Simulation summary

Compound & Symmetry & Theory & Formation energy from the elements [eV/atom] \\
\hline
Cl$_4$GdNa & P-1 & r2SCAN+rVV10 & -2.5 \\